First-principles data

crystal	space group	case	theory	remark	result
MgPtCuZn	F-43m	-	DFT-r2SCAN	-	energy above the convex hull 61 meV/atom; cohesive energy 3.65 eV atom⁻¹; electronic density of states at the Fermi level N(E_F) 0.30 per eV per atom; bare Sommerfeld coefficient 2.84 mJ/(mol K²); theoretical density 10.14 g cm⁻³; energy of formation including the spin-orbit interaction -0.438 eV atom⁻¹
ZnAl2TeSe3	P1	-	r2SCAN+rVV10	-	vibrational entropy S_vib at T = 50 K 31.5 J/(mol K); vibrational entropy S_vib at T = 100 K 86.1 J/(mol K); vibrational entropy S_vib at T = 200 K 173.6 J/(mol K); vibrational entropy S_vib at T = 298 K 235.2 J/(mol K); vibrational entropy S_vib at T = 600 K 351.4 J/(mol K); vibrational entropy S_vib at T = 1000 K 439.6 J/(mol K)
V12CoSn3	Pmmm	-	DFT-r2SCAN	-	energy above the convex hull 63 meV/atom; cohesive energy 4.50 eV atom⁻¹; electronic density of states at the Fermi level N(E_F) 1.02 per eV per atom; bare Sommerfeld coefficient 38.2 mJ/(mol K²); theoretical density 7.27 g cm⁻³; energy of formation including the spin-orbit interaction -0.088 eV atom⁻¹
CrTi2HfC4	Cm	-	PBEsol+DMFT	-	γ_el 20.920 mJ/(mol K²)
glassy HfO2–PbO–SiO2 (83 mol% HfO2, 12 mol% PbO, 5 mol% SiO2)	-	-	r2SCAN+rVV10	a learned potential made the glass	S_vib at T = 300 K 2.59 k_B per atom; zero-point energy 66.6 meV/atom
Ti8C4O3N	R-3m	-	DFT-r2SCAN	-	energy above the convex hull 5 meV/atom; cohesive energy 6.92 eV atom⁻¹; electronic density of states at the Fermi level N(E_F) 0.37 per eV per atom; bare Sommerfeld coefficient 14.1 mJ/(mol K²); theoretical density 5.15 g cm⁻³
HfTiCo2Ir2Ga2	P-4m2	-	DFT-r2SCAN	-	energy above the convex hull 0.0 meV/atom; cohesive energy 5.76 eV atom⁻¹; electronic density of states at the Fermi level N(E_F) 0.30 per eV per atom; bare Sommerfeld coefficient 5.60 mJ/(mol K²); theoretical density 12.7 g cm⁻³; energy of formation including the spin-orbit interaction -0.704 eV atom⁻¹
Hf3Rh4Ag	R-3m	-	DFT-r2SCAN	-	energy above the convex hull 22 meV/atom; cohesive energy 6.27 eV atom⁻¹; electronic density of states at the Fermi level N(E_F) 0.62 per eV per atom; bare Sommerfeld coefficient 11.68 mJ/(mol K²); theoretical density 13.19 g cm⁻³; energy of formation including the spin-orbit interaction -0.813 eV atom⁻¹
V3MoFe2	P4/mmm	-	DFT-r2SCAN	-	energy above the convex hull 57 meV/atom; cohesive energy 4.89 eV atom⁻¹; electronic density of states at the Fermi level N(E_F) 0.73 per eV per atom; bare Sommerfeld coefficient 10.38 mJ/(mol K²); theoretical density 7.51 g cm⁻³
Y2RhGeSi	C2/m	-	DFT-r2SCAN	-	energy above the convex hull 89 meV/atom; cohesive energy 5.45 eV atom⁻¹; electronic density of states at the Fermi level N(E_F) 0.41 per eV per atom; bare Sommerfeld coefficient 4.80 mJ/(mol K²); theoretical density 6.24 g cm⁻³
MnTa6C3S6	C2/m	-	DFT-r2SCAN	-	energy above the convex hull 0.0 meV/atom; cohesive energy 6.78 eV atom⁻¹; electronic density of states at the Fermi level N(E_F) 0.24 per eV per atom; bare Sommerfeld coefficient 9.1 mJ/(mol K²); theoretical density 9.03 g cm⁻³; energy of formation including the spin-orbit interaction -1.053 eV atom⁻¹
Sm(SeO3)Cl	Pnma	-	DFT-r2SCAN	-	vibrational entropy S_vib at T = 50 K 21.6 J/(mol K); vibrational entropy S_vib at T = 100 K 59.4 J/(mol K); vibrational entropy S_vib at T = 200 K 120.6 J/(mol K); vibrational entropy S_vib at T = 298 K 165.6 J/(mol K); vibrational entropy S_vib at T = 600 K 258.0 J/(mol K); vibrational entropy S_vib at T = 1000 K 331.2 J/(mol K)
PrNiGa	Pnma	-	DFT-r2SCAN	-	energy above the convex hull 14 meV/atom; electronic density of states at the Fermi level N(E_F) 0.64 per eV per atom; bare Sommerfeld coefficient 4.50 mJ/(mol K²); theoretical density 7.75 g cm⁻³
Zr3Fe2Co	Cmmm	-	DFT-r2SCAN	-	energy above the convex hull 78 meV/atom; cohesive energy 5.32 eV atom⁻¹; electronic density of states at the Fermi level N(E_F) 0.65 per eV per atom; bare Sommerfeld coefficient 9.12 mJ/(mol K²); theoretical density 7.50 g cm⁻³
Mg4CdS5	P3m1	-	DFT-r2SCAN	-	C_V at 50 K 50 J/(mol K); C_V at 100 K 116 J/(mol K); C_V at 200 K 194 J/(mol K); C_V at 298 K 221 J/(mol K); C_V at 600 K 242 J/(mol K); C_V at 1000 K 247 J/(mol K)
TiPtTe4	P-3m1	-	PBEsol+DMFT	-	γ_el 7.548 mJ/(mol K²)
CaPdPtIn5	Imm2	-	DFT-r2SCAN	-	energy above the convex hull 74 meV/atom; cohesive energy 3.52 eV atom⁻¹; electronic density of states at the Fermi level N(E_F) 0.30 per eV per atom; bare Sommerfeld coefficient 5.60 mJ/(mol K²); theoretical density 8.28 g cm⁻³; energy of formation including the spin-orbit interaction -0.535 eV atom⁻¹
Sc6Bi2Sb3Te	C2/m	-	r2SCAN+rVV10	-	energy above the convex hull 7 meV/atom; cohesive energy 4.53 eV atom⁻¹; electronic density of states at the Fermi level N(E_F) 0.24 per eV per atom; bare Sommerfeld coefficient 6.8 mJ/(mol K²); theoretical density 6.36 g cm⁻³; energy of formation including the spin-orbit interaction -1.083 eV atom⁻¹
FeCo2Ge4	C2/m	+2.4% biaxial strain in the (001) plane, other dimensions held	PBEsol+DMFT	-	γ_el 25.550 mJ/(mol K²)
Ba2InZrSe5	Cmc21	-	r2SCAN+rVV10	-	energy above the convex hull 77 meV/atom; cohesive energy 4.65 eV atom⁻¹; electronic density of states at the Fermi level N(E_F) 0.21 per eV per atom; bare Sommerfeld coefficient 4.50 mJ/(mol K²); theoretical density 5.62 g cm⁻³
cation-ordered wurtzite Zn3WN4	-	-	DFT-r2SCAN	-	vibrational entropy S_vib at T = 50 K 11.2 J/(mol K); vibrational entropy S_vib at T = 100 K 44.8 J/(mol K); vibrational entropy S_vib at T = 200 K 110.4 J/(mol K); vibrational entropy S_vib at T = 298 K 164.8 J/(mol K); vibrational entropy S_vib at T = 600 K 283.2 J/(mol K); vibrational entropy S_vib at T = 1000 K 379.2 J/(mol K)
Co3Si2	R-3m	-	PBEsol+DMFT	-	γ_el 24.935 mJ/(mol K²)
Na6O(CO3)2	R-3	-	r2SCAN, harmonic	-	ratio of the frequencies just above and just below the lowest phonon gap in r2SCAN (1 for a gapless spectrum) 1.11; r2SCAN ZPE 77.7 meV/atom; S_vib(298 K, r2SCAN) 352 J/(mol K)
ordered Zr0.75Ti0.25S2	R-3m	-	r2SCAN+rVV10	-	vibrational entropy S_vib at T = 50 K 8.7 J/(mol K); vibrational entropy S_vib at T = 100 K 25.5 J/(mol K); vibrational entropy S_vib at T = 200 K 59.4 J/(mol K); vibrational entropy S_vib at T = 298 K 84.9 J/(mol K); vibrational entropy S_vib at T = 600 K 134.4 J/(mol K); vibrational entropy S_vib at T = 1000 K 171.9 J/(mol K)
HfCrAl5	P4/mmm	-	DFT-r2SCAN	-	energy above the convex hull 124 meV/atom; cohesive energy 4.19 eV atom⁻¹; electronic density of states at the Fermi level N(E_F) 0.37 per eV per atom; bare Sommerfeld coefficient 6.16 mJ/(mol K²); theoretical density 5.09 g cm⁻³; energy of formation including the spin-orbit interaction -0.216 eV atom⁻¹
Zr4Mn3Rh	Pmmm	-	DFT-r2SCAN	-	energy above the convex hull 115 meV/atom; cohesive energy 4.94 eV atom⁻¹; electronic density of states at the Fermi level N(E_F) 1.17 per eV per atom; bare Sommerfeld coefficient 22.16 mJ/(mol K²); theoretical density 7.20 g cm⁻³
CoV3P4	Pm	-	PBEsol+DMFT	-	γ_el 21.368 mJ/(mol K²)
VAu	P21/m	-	PBEsol+DMFT	-	γ_el 5.626 mJ/(mol K²)
LaRu2GeSi	I4mm	+2.25% biaxial strain in the (001) plane	PBEsol+DMFT	-	γ_el 5.415 mJ/(mol K²)
RuAu	Fddd	-	PBEsol+DMFT	-	γ_el 6.210 mJ/(mol K²)
La6MgIn5	Cmmm	-	DFT-r2SCAN	-	energy above the convex hull 26 meV/atom; cohesive energy 3.67 eV atom⁻¹; electronic density of states at the Fermi level N(E_F) 0.62 per eV per atom; bare Sommerfeld coefficient 17.6 mJ/(mol K²); theoretical density 6.37 g cm⁻³
Sr4SiSe2	I-42d	-	PET-MAD, harmonic, on a structure that the potential relaxed and DFT didn't	-	ω_upper/ω_lower of the lowest phonon gap (MLIP, 1 if none) 1.07; zero-point energy from a machine-learned potential 22.0 meV/atom; S_vib (298 K, MLIP) 294.0 J/(mol K)